Computed values

Lu3Ba/amorphous HfSiO4 interface
functional: r2SCAN meta-GGA
remark: a learned potential made the glass
work function of the parted electrode: 2.291 eV
unrelaxed work of separation: 2.863 J/m²

Ti3W/amorphous HfO2 interface
functional: r2SCAN meta-GGA
remark: a learned potential made the glass
work function of the parted electrode: 3.607 eV
unrelaxed work of separation: 3.875 J/m²

Sr3Ir/amorphous HfO2 interface
functional: r2SCAN meta-GGA
remark: a learned potential made the glass
work function of the parted electrode: 2.58 eV

Re on amorphous HfSiO4
functional: r2SCAN meta-GGA
remark: a learned potential made the glass
work function of the parted electrode: 4.54 eV
unrelaxed work of separation: 1.57 J/m²

CoLu on amorphous Al2O3
functional: r2SCAN meta-GGA
remark: a learned potential made the glass
work function of the parted electrode: 3.04 eV
unrelaxed work of separation: 2.70 J/m²

largely disordered Al/amorphous Al2O3 interface, with 7 interfacial O atoms per nm²
functional: r2SCAN meta-GGA
remark: a learned potential made the glass
work function of the parted electrode: 4.418 eV

crystalline Sc on amorphous Al2O3
functional: r2SCAN meta-GGA
remark: a learned potential made the glass
work function of the parted electrode: 3.499 eV
unrelaxed work of separation: 4.524 J/m²

Ga/amorphous HfSiO4 interface
functional: r2SCAN meta-GGA
remark: a learned potential made the glass
work function of the parted electrode: 4.22 eV
unrelaxed work of separation: 0.398 J/m²

crystalline Nb3MoC4/amorphous Al2O3 interface, with 7 interfacial O atoms per nm²
functional: r2SCAN meta-GGA
remark: a learned potential made the glass
work function of the parted electrode: 5.226 eV

crystalline W3AlC4/amorphous HfO2 interface, with 4.5 interfacial O atoms per nm²
functional: r2SCAN meta-GGA
remark: a learned potential made the glass
work function of the parted electrode: 5.238 eV

Sb3W/amorphous ZrO2 interface
functional: r2SCAN meta-GGA
remark: a learned potential made the glass
work function of the parted electrode: 4.454 eV
unrelaxed work of separation: 0.301 J/m²

CoPt/amorphous HfSiO4 interface
functional: r2SCAN meta-GGA
remark: a learned potential made the glass
work function of the parted electrode: 4.81 eV
unrelaxed work of separation: 0.898 J/m²

Ru3Si on amorphous ZrO2
functional: r2SCAN meta-GGA
remark: a learned potential made the glass
work function of the parted electrode: 4.471 eV
unrelaxed work of separation: 1.990 J/m²

crystalline Nb3TiN4/amorphous ZrO2 interface, with 4.5 interfacial O atoms per nm²
functional: r2SCAN meta-GGA
remark: a learned potential made the glass
work function of the parted electrode: 6.339 eV

largely disordered PbTi/amorphous ZrO2 interface, with 2 interfacial O atoms per nm²
functional: r2SCAN meta-GGA
remark: a learned potential made the glass
work function of the parted electrode: 3.946 eV
unrelaxed work of separation: 2.687 J/m²

crystalline Mo3HfN4/amorphous HfSiO4 interface, with 2 interfacial O atoms per nm²
functional: r2SCAN meta-GGA
remark: a learned potential made the glass
work function of the parted electrode: 4.825 eV
unrelaxed work of separation: 2.543 J/m²